DFT results

compound; space group; system; functional; remark; result
tetragonal TiSn2O4; P4_2/mbc, #135; vacancy on the O sublattice (V_O), 8g site at (0.34, 0.84, 0.25); r²SCAN with HSE06 band edges; further charges may be stable; "charge-state transition level (+2/+1) referenced to the VBM 0.73 eV; charge-state transition level (+2/+1) under the CBM 1.22 eV"
tetragonal Nd2Ti2O5S2; I4/mmm, #139; Nd-on-Ti antisite (Nd_Ti); HSE06; 4f levels left out; "charge-state transition level (0/−1) referenced to the VBM 0.00 eV; charge-state transition level (0/−1) under the CBM 2.03 eV"
rhombohedral CaSi(BO3)2; R-3, #148; Ge substituting for B (Ge_B); DD-RSH-CAM; -; "charge-state transition level (+1/−1) referenced to the VBM 6.69 eV; charge-state transition level (+1/−1) under the CBM 3.57 eV"
SnGeO4; Cmmm; Al on Sn's site; HSE06; further charges may be stable; "charge-state transition level (0/−1) referenced to the VBM 0.79 eV; charge-state transition level (0/−1) under the CBM 2.18 eV"
ferroelectric orthorhombic zirconium(IV) oxide; -; Ba substituting for Zr (Ba_Zr); r²SCAN with HSE06 band edges; -; "charge-state transition level (0/−2) referenced to the VBM 1.53 eV; charge-state transition level (0/−2) under the CBM 3.96 eV"
Ag2GaBO4; I-4; Ag on Ga's site; HSE06; further charges may be stable; "charge-state transition level (0/−1) referenced to the VBM 1.12 eV; charge-state transition level (0/−1) under the CBM 0.95 eV; charge-state transition level (−1/−2) referenced to the VBM 1.95 eV; charge-state transition level (−1/−2) under the CBM 0.12 eV"
4H-SiC; P63mc; S on C's site next to a vacancy of C; r2SCAN; -; "charge-state transition level (+3/+2) referenced to the VBM 0.24 eV; charge-state transition level (+2/+1) referenced to the VBM 1.06 eV; charge-state transition level (+1/0) referenced to the VBM 1.30 eV"
triclinic tungstia; -; Cl substituting for O (Cl_O), atomic position 2i: 0.22, 0.03, 1.01; r²SCAN with HSE06 band edges; further charges may be stable; "charge-state transition level (+1/0) referenced to the VBM 2.96 eV; charge-state transition level (+1/0) under the CBM 0.01 eV"
monoclinic Ba2SiSe4; P2_1/m, #11; Si-on-Se antisite (Si_Se), on the 2e position, fractional coordinates 0.59, 0.25, 0.36; r²SCAN+rVV10 with HSE06 band edges; -; "charge-state transition level (+2/+1) referenced to the VBM 0.50 eV; charge-state transition level (+2/+1) under the CBM 2.75 eV; charge-state transition level (+1/0) referenced to the VBM 1.34 eV; charge-state transition level (+1/0) under the CBM 1.91 eV; charge-state transition level (0/−1) referenced to the VBM 1.85 eV; charge-state transition level (0/−1) under the CBM 1.40 eV"
orthorhombic Zn2AlO2N; Cmc2_1, #36; vacancy on the Zn sublattice (V_Zn); r²SCAN with HSE06 band edges; -; "charge-state transition level (−1/−2) referenced to the VBM 2.69 eV; charge-state transition level (−1/−2) under the CBM 0.62 eV"
AgCd2InS4; I-42m; Mg on In's site; r²SCAN+rVV10 with HSE06 band edges; -; "charge-state transition level (0/−1) referenced to the VBM 0.10 eV; charge-state transition level (0/−1) under the CBM 1.66 eV"
monoclinic strontium metaniobate; P2_1/c, #14; H in an interstitial position (H_i); HSE06; further charges may be stable; "charge-state transition level (+1/0) referenced to the VBM 4.15 eV; charge-state transition level (+1/0) under the CBM 0.38 eV"
stannite Cu2CdGeTe4; -; In substituting for Cd (In_Cd); DD-RSH-CAM; -; "charge-state transition level (+1/0) referenced to the VBM 0.79 eV; charge-state transition level (+1/0) under the CBM 0.02 eV"
cubic Sr3BiN; Pm-3m, #221; Sr self-interstitial (Sr_i); r²SCAN+rVV10 with HSE06 band edges; further charges may be stable; "charge-state transition level (+2/+1) referenced to the VBM 0.90 eV; charge-state transition level (+2/+1) under the CBM 0.02 eV; charge-state transition level (+1/0) referenced to the VBM 0.92 eV; charge-state transition level (+1/0) under the CBM 0.01 eV"
alpha-quartz silicon(IV) oxide; -; C substituting for O paired with F in an interstitial position (C_O–F_i); r2SCAN; "C_O–F_i(-3) can rearrange into a lower defect; C_O–F_i(-3) may not be converged; C_O–F_i can rearrange into a lower defect"; charge-state transition level (−1/−3) referenced to the VBM 5.37 eV
orthorhombic Ba2AsSe3Br; Pnma, #62; La substituting for Ba (La_Ba), Wyckoff 4c, x = 0.16, y = 0.25, z = 0.69; HSE06; -; "charge-state transition level (+1/−1) referenced to the VBM 2.04 eV; charge-state transition level (+1/−1) under the CBM 0.56 eV"
glassy O60Al40; -; S substituting for O (S_O), mean value for the sites sampled; HSE06; "this method failed its lab check; a learned potential made the glass"; "charge-state transition level (+2/+1) referenced to the VBM 1.99 eV; charge-state transition level (+2/+1) under the CBM 3.47 eV; charge-state transition level (+1/0) referenced to the VBM 1.34 eV; charge-state transition level (+1/0) under the CBM 4.12 eV; charge-state transition level (+2/0) referenced to the VBM 1.67 eV; charge-state transition level (+2/0) under the CBM 3.80 eV"
orthorhombic BaCaMgAsP; Cmc2_1, #36; vacancy on the P sublattice (V_P); HSE06; further charges may be stable; "charge-state transition level (+2/+1) referenced to the VBM 0.20 eV; charge-state transition level (+2/+1) under the CBM 1.11 eV; charge-state transition level (+1/0) referenced to the VBM 1.29 eV; charge-state transition level (+1/0) under the CBM 0.02 eV"
chalcopyrite BeGeAs2; -; vacancy on the Ge sublattice (V_Ge); r²SCAN with HSE06 band edges; further charges may be stable; "charge-state transition level (+1/0) referenced to the VBM 0.02 eV; charge-state transition level (+1/0) under the CBM 1.27 eV; charge-state transition level (0/−3) referenced to the VBM 1.26 eV; charge-state transition level (0/−3) under the CBM 0.04 eV"
triclinic Te2O3F2; P-1, #2; Sb substituting for Te (Sb_Te), atomic position 2i: 0.36, 0.03, 0.76; HSE06; -; "charge-state transition level (+1/−1) referenced to the VBM 1.70 eV; charge-state transition level (+1/−1) under the CBM 2.96 eV"
monoclinic BiRuSe; P2_1/c, #14; H in an interstitial position (H_i); DD-RSH-CAM; -; "charge-state transition level (+1/0) referenced to the VBM 0.83 eV; charge-state transition level (+1/0) under the CBM 0.00 eV"